First-principles data

GaS/PbFI vdW heterojunction
functional: r2SCAN+rVV10 with HSE06 band edges
remark: this method failed a lab check: barrier for holes
hole barrier from the lower sheet into the upper: -0.111 eV